Calculated properties

- Sr0.371Ba0.629O2 (space group I4/mmm), random substitutional alloy: hybrid DFT (HSE06) calculated E_g 4.3 eV
- C2HN3PbS (space group Pbca): r2SCAN+rVV10 calculated E_g 2.5 eV
- Zn2PbO4 (zinc lead oxide) (space group Fd-3m): OFR2 calculated E_g 0.0 eV
- Tl6AsPO8 (space group P3): hybrid DFT (HSE06) calculated E_g 3.5 eV
- CrSi (space group P213), -4.5% uniaxial strain along [110]: hybrid DFT (HSE06) calculated E_g 0.0 eV; vs experiment: unstrained CrSi (P213): band gap = 0 eV (metallic, no gap)
- K2Ag2ThS4 (potassium silver thorium sulfide) (space group C2/m): rev-vdW-DF2 calculated E_g 1.5 eV
- Sr2MnGa2O6 (space group R-3m), at 5 GPa: DFT-LDA calculated E_g 0.0 eV
- RbBiTe2 (rubidium bismuth telluride) (space group R-3m): DFT (r2SCAN) calculated E_g 1.4 eV
- intermetallic AgCuSn (space group Pmc21): DFT (r2SCAN) calculated E_g 0.0 eV
- Rb2SiH6 (space group Fm-3m): rSCAN calculated E_g 2.4 eV
- intermetallic Ti5Mo4 (space group P-3m1), +2.4% biaxial strain in the (10-10) plane: HSE03 calculated E_g 0.0 eV
- intermetallic YNi3Zn2 (space group Cmmm): hybrid DFT (HSE06) calculated E_g 0.0 eV
- Rb3MgHg2F9 (rubidium magnesium mercury fluoride) (space group P-3m1): hybrid DFT (HSE06) calculated E_g 3.8 eV
- Ruddlesden–Popper Sr3Ti2O7 (space group I4/mmm): vdW-DF3-opt2 calculated E_g 1.9 eV; vs experiment: band gap = 3.2 eV (layered perovskite)
- fergusonite-type neodymium orthotantalate: hybrid DFT (HSE06) (remark: 4f levels left out) calculated E_g 5.7 eV
- intermetallic CaAu4Ag2 (101) surface (space group I4/mmm), 12.8 Å film: hybrid DFT (HSE06) calculated E_g 0.0 eV
- Na2MnTiSe4 (sodium manganese titanium selenide) (space group P2/m): hybrid DFT (HSE06) calculated E_g 0.0 eV
- NdHTe (space group P4/nmm): r2SCAN+rVV10 (remark: 4f levels left out) calculated E_g 0.1 eV
- half-Heusler ScAuSn: PBE0 calculated E_g 1.0 eV
- Fe21Ti9O40 (iron titanium oxide) (space group P1): r2SCAN+U calculated E_g 0.9 eV
- lithium metagermanate (space group P212121): DFT (r2SCAN) calculated E_g 4.2 eV; vs experiment: Li2GeO3 (phase not stated): optical gap = 6.0 eV (approximate value, photoluminescence)
- CsHgPO4 (space group Pnma): DFT (r2SCAN) calculated E_g 2.9 eV
- intermetallic FeCoPd4Ni5 (space group Cm), +3% biaxial strain in the (001) plane: DFT (r2SCAN) calculated E_g 0.0 eV
- Tl2AcNpSe4 (thallium actinium neptunium selenide) (space group P2/m): hybrid DFT (HSE06) calculated E_g 2.1 eV